Within EAM (force field), orthorhombic CoPd3Ni3 [Imm2] is found to have a cell volume (14 atoms) of 179.8 Å³ and a volume per atom of 12.84 Å³.

hexagonal Hf5Bi [P-62m] was studied in DFT-r2SCAN, where its cell volume equals 135.3 Å³ and its number of formula units Z equals 1.